Crystal; Space group; Functional; Result
orthorhombic intermetallic Y4Pd3Zn; Pmm2; r²SCAN; "Y 4d PDOS per atom integrated over occupied states 2.0; E_F-referenced center of mass of the occupied Y 4d partial DOS -2.03 eV; Pd 4d PDOS per atom integrated over occupied states 9.3; E_F-referenced center of mass of the occupied Pd 4d partial DOS -3.45 eV; Zn 3d PDOS per atom integrated over occupied states 9.9; E_F-referenced center of mass of the occupied Zn 3d partial DOS -7.37 eV"
astrakhanite-type Na2Cd(SO4)2·4H2O; -; r²SCAN; "Cd 4d PDOS per atom integrated over occupied states 10; VBM-referenced center of mass of the occupied Cd 4d partial DOS -5.77 eV; H 1s PDOS per atom integrated over occupied states 0.4; VBM-referenced center of mass of the occupied H 1s partial DOS -6.93 eV; S 3p PDOS per atom integrated over occupied states 1.2; VBM-referenced center of mass of the occupied S 3p partial DOS -5.68 eV"
orthorhombic intermetallic BaLaNi10; Pmmm; r²SCAN; "Ni 3d PDOS per atom integrated over occupied states 8.9; E_F-referenced center of mass of the occupied Ni 3d partial DOS -1.81 eV"
monoclinic La2Fe17C2 (lanthanum iron carbide); C2/m; r²SCAN; "La 5d PDOS per atom integrated over occupied states 2.5; E_F-referenced center of mass of the occupied La 5d partial DOS -2.62 eV; La 4f PDOS per atom integrated over occupied states 0.2; E_F-referenced center of mass of the occupied La 4f partial DOS -1.85 eV; Fe 3d PDOS per atom integrated over occupied states 6.7; E_F-referenced center of mass of the occupied Fe 3d partial DOS -2.58 eV"
monoclinic Co2SnGe (cobalt tin germanide); P2_1/c; r²SCAN; "Ge 4s PDOS per atom integrated over occupied states 1.5; E_F-referenced center of mass of the occupied Ge 4s partial DOS -8.96 eV; Ge 4p PDOS per atom integrated over occupied states 2.9; E_F-referenced center of mass of the occupied Ge 4p partial DOS -3.63 eV"
hexagonal intermetallic Zr5In4; P6_3/mcm; r²SCAN; "Zr 4d PDOS per atom integrated over occupied states 3.1; E_F-referenced center of mass of the occupied Zr 4d partial DOS -1.40 eV; In 5s PDOS per atom integrated over occupied states 1.1; E_F-referenced center of mass of the occupied In 5s partial DOS -5.83 eV; In 5p PDOS per atom integrated over occupied states 2.3; E_F-referenced center of mass of the occupied In 5p partial DOS -2.25 eV"
tetragonal Nd10Au3As8O10; I4/m; r²SCAN; "Nd 5d PDOS per atom integrated over occupied states 1.4; E_F-referenced center of mass of the occupied Nd 5d partial DOS -4.53 eV; Au 5d PDOS per atom integrated over occupied states 9.5; E_F-referenced center of mass of the occupied Au 5d partial DOS -5.37 eV; As 4s PDOS per atom integrated over occupied states 1.7; E_F-referenced center of mass of the occupied As 4s partial DOS -11.00 eV"
Bi4V2O11; P1; r²SCAN; "O 2p PDOS per atom integrated over occupied states 4.9; VBM-referenced center of mass of the occupied O 2p partial DOS -2.63 eV"
triclinic MnPO3F·2H2O; P-1; r2SCAN+U+rVV10; "Mn 3d PDOS per atom integrated over occupied states 5.2; VBM-referenced center of mass of the occupied Mn 3d partial DOS -1.82 eV; H 1s PDOS per atom integrated over occupied states 0.4; VBM-referenced center of mass of the occupied H 1s partial DOS -8.03 eV; P 3p PDOS per atom integrated over occupied states 1.0; VBM-referenced center of mass of the occupied P 3p partial DOS -6.31 eV"
rhombohedral La8P3OS4; R-3m; r2SCAN+rVV10; "La 5d PDOS per atom integrated over occupied states 1.9; E_F-referenced center of mass of the occupied La 5d partial DOS -3.01 eV; La 4f PDOS per atom integrated over occupied states 0.2; E_F-referenced center of mass of the occupied La 4f partial DOS -2.49 eV; P 3p PDOS per atom integrated over occupied states 3.7; E_F-referenced center of mass of the occupied P 3p partial DOS -2.66 eV"
rhombohedral La2PtAl6Si4 (lanthanum platinum aluminum silicide); R-3m; r²SCAN; "Al 3p PDOS per atom integrated over occupied states 1.9; E_F-referenced center of mass of the occupied Al 3p partial DOS -4.30 eV; Si 3p PDOS per atom integrated over occupied states 3.1; E_F-referenced center of mass of the occupied Si 3p partial DOS -3.04 eV"
Ti6Rh7Ga16; Fm-3m; r²SCAN; "Ti 3d PDOS per atom integrated over occupied states 2.9; E_F-referenced center of mass of the occupied Ti 3d partial DOS -1.37 eV; Rh 4d PDOS per atom integrated over occupied states 8.4; E_F-referenced center of mass of the occupied Rh 4d partial DOS -2.89 eV; Ga 4s PDOS per atom integrated over occupied states 1.0; E_F-referenced center of mass of the occupied Ga 4s partial DOS -7.20 eV"
hexagonal FrNiI3 (francium nickel iodide); P6_3/mmc; r2SCAN+U+rVV10; "Ni 3d PDOS per atom integrated over occupied states 8.5; VBM-referenced center of mass of the occupied Ni 3d partial DOS -3.74 eV; I 5p PDOS per atom integrated over occupied states 5.5; VBM-referenced center of mass of the occupied I 5p partial DOS -1.58 eV"
triclinic C22H24N2O8; P-1; r2SCAN+rVV10; "N 2p PDOS per atom integrated over occupied states 3.5; VBM-referenced center of mass of the occupied N 2p partial DOS -4.28 eV"
triclinic BiZr3F15 (bismuth zirconium fluoride); P-1; r²SCAN; "Bi 6s PDOS per atom integrated over occupied states 1.9; VBM-referenced center of mass of the occupied Bi 6s partial DOS -6.14 eV; Bi 6p PDOS per atom integrated over occupied states 0.8; VBM-referenced center of mass of the occupied Bi 6p partial DOS -4.15 eV; Zr 4d PDOS per atom integrated over occupied states 1.4; VBM-referenced center of mass of the occupied Zr 4d partial DOS -3.64 eV"
Pb4As2S6ICl; Pmn21; r2SCAN+rVV10; "Pb 6s PDOS per atom integrated over occupied states 1.9; VBM-referenced center of mass of the occupied Pb 6s partial DOS -6.89 eV; Pb 6p PDOS per atom integrated over occupied states 1.5; As 4s PDOS per atom integrated over occupied states 1.7; VBM-referenced center of mass of the occupied As 4s partial DOS -10.53 eV; As 4p PDOS per atom integrated over occupied states 2.8"
monoclinic intermetallic Ba5IrAg2; C2/c; r²SCAN; "Ba 5p PDOS per atom integrated over occupied states 6.0; E_F-referenced center of mass of the occupied Ba 5p partial DOS -14.15 eV; Ir 5d PDOS per atom integrated over occupied states 8.9; E_F-referenced center of mass of the occupied Ir 5d partial DOS -1.70 eV; Ag 4d PDOS per atom integrated over occupied states 9.9; E_F-referenced center of mass of the occupied Ag 4d partial DOS -4.85 eV"
cubic La21Mn8Sn7C12 (lanthanum manganese tin carbide); Fm-3m; r²SCAN; "Sn 5s PDOS per atom integrated over occupied states 1.4; E_F-referenced center of mass of the occupied Sn 5s partial DOS -6.72 eV; Sn 5p PDOS per atom integrated over occupied states 3.2; E_F-referenced center of mass of the occupied Sn 5p partial DOS -1.29 eV; C 2p PDOS per atom integrated over occupied states 3.2; E_F-referenced center of mass of the occupied C 2p partial DOS -3.03 eV"
triclinic Hf2ON2; P1; r²SCAN; "Hf 5d PDOS per atom integrated over occupied states 1.9; VBM-referenced center of mass of the occupied Hf 5d partial DOS -3.43 eV; O 2p PDOS per atom integrated over occupied states 5.0; VBM-referenced center of mass of the occupied O 2p partial DOS -4.20 eV; N 2p PDOS per atom integrated over occupied states 4.2; VBM-referenced center of mass of the occupied N 2p partial DOS -2.27 eV"
monoclinic intermetallic La8CoGa2; C2/m; r²SCAN; "La 5d PDOS per atom integrated over occupied states 2.3; E_F-referenced center of mass of the occupied La 5d partial DOS -1.29 eV; La 4f PDOS per atom integrated over occupied states 0.1; E_F-referenced center of mass of the occupied La 4f partial DOS -0.91 eV; Co 3d PDOS per atom integrated over occupied states 7.8; E_F-referenced center of mass of the occupied Co 3d partial DOS -1.94 eV"
monoclinic Tl2Cu(SO4)2·6H2O; P2_1/c; r2SCAN+U; "H 1s PDOS per atom integrated over occupied states 0.4; VBM-referenced center of mass of the occupied H 1s partial DOS -7.22 eV; S 3p PDOS per atom integrated over occupied states 1.2; VBM-referenced center of mass of the occupied S 3p partial DOS -5.99 eV; O 2p PDOS per atom integrated over occupied states 4.9; VBM-referenced center of mass of the occupied O 2p partial DOS -3.38 eV"
hexagonal intermetallic Hf6VBi2; P-62m; r²SCAN; "Bi 6p PDOS per atom integrated over occupied states 3.6; E_F-referenced center of mass of the occupied Bi 6p partial DOS -3.85 eV"
orthorhombic Sr2CuAsP; Pmmn; r2SCAN+rVV10; "Cu 3d PDOS per atom integrated over occupied states 9.7; E_F-referenced center of mass of the occupied Cu 3d partial DOS -2.98 eV; As 4s PDOS per atom integrated over occupied states 1.8; E_F-referenced center of mass of the occupied As 4s partial DOS -9.95 eV; As 4p PDOS per atom integrated over occupied states 4.6; E_F-referenced center of mass of the occupied As 4p partial DOS -1.64 eV"
rhombohedral Rb3Ce3CrSe8 (rubidium cerium chromium selenide); R-3m; r2SCAN+rVV10; "Rb 4p PDOS per atom integrated over occupied states 6.0; E_F-referenced center of mass of the occupied Rb 4p partial DOS -11.27 eV; Ce 5d PDOS per atom integrated over occupied states 1.9; Cr 3d PDOS per atom integrated over occupied states 4.6"
triclinic NaPuH2Br8; P-1; r2SCAN+rVV10; "Pu 6d PDOS per atom integrated over occupied states 2.5; Pu 5f PDOS per atom integrated over occupied states 4.9; VBM-referenced center of mass of the occupied Pu 5f partial DOS -1.35 eV; H 1s PDOS per atom integrated over occupied states 0.5; VBM-referenced center of mass of the occupied H 1s partial DOS -4.69 eV; Br 4p PDOS per atom integrated over occupied states 5.2"
cubic intermetallic MgAg4Bi; F-43m; r²SCAN; "Ag 4d PDOS per atom integrated over occupied states 9.9; E_F-referenced center of mass of the occupied Ag 4d partial DOS -4.85 eV; Bi 6s PDOS per atom integrated over occupied states 2.0; E_F-referenced center of mass of the occupied Bi 6s partial DOS -10.95 eV; Bi 6p PDOS per atom integrated over occupied states 3.9; E_F-referenced center of mass of the occupied Bi 6p partial DOS -3.00 eV"
hexagonal intermetallic CeZnSn; P6_3/mmc; r²SCAN; "Ce 5d PDOS per atom integrated over occupied states 2.3; E_F-referenced center of mass of the occupied Ce 5d partial DOS -2.25 eV; Ce 4f PDOS per atom integrated over occupied states 1.2; E_F-referenced center of mass of the occupied Ce 4f partial DOS -0.46 eV; Zn 3d PDOS per atom integrated over occupied states 9.9; E_F-referenced center of mass of the occupied Zn 3d partial DOS -7.61 eV"
pyrochlore Sn2Ta2O7; -; r²SCAN; "O 2p PDOS per atom integrated over occupied states 4.9; VBM-referenced center of mass of the occupied O 2p partial DOS -4.66 eV"
triclinic C16H36Cu2F12N6O4P2; P-1; r2SCAN+rVV10; "C 2p PDOS per atom integrated over occupied states 2.8; VBM-referenced center of mass of the occupied C 2p partial DOS -5.90 eV; P 3p PDOS per atom integrated over occupied states 0.8; VBM-referenced center of mass of the occupied P 3p partial DOS -9.08 eV; O 2p PDOS per atom integrated over occupied states 4.8; VBM-referenced center of mass of the occupied O 2p partial DOS -3.91 eV"
LaMgGa4; P6/mmm; r²SCAN; "Ga 4p PDOS per atom integrated over occupied states 2.2; E_F-referenced center of mass of the occupied Ga 4p partial DOS -3.23 eV"
tetragonal intermetallic Fe5ZnAl2; I4/mmm; r²SCAN; "Fe 3d PDOS per atom integrated over occupied states 6.8; E_F-referenced center of mass of the occupied Fe 3d partial DOS -2.60 eV; Zn 3d PDOS per atom integrated over occupied states 9.9; E_F-referenced center of mass of the occupied Zn 3d partial DOS -7.58 eV; Al 3p PDOS per atom integrated over occupied states 2.7; E_F-referenced center of mass of the occupied Al 3p partial DOS -4.01 eV"
monoclinic intermetallic ScZr4Ti; C2/c; r²SCAN; "Sc 3d PDOS per atom integrated over occupied states 1.8; E_F-referenced center of mass of the occupied Sc 3d partial DOS -1.04 eV; Zr 4d PDOS per atom integrated over occupied states 3.2; E_F-referenced center of mass of the occupied Zr 4d partial DOS -1.26 eV; Ti 3d PDOS per atom integrated over occupied states 2.8; E_F-referenced center of mass of the occupied Ti 3d partial DOS -1.15 eV"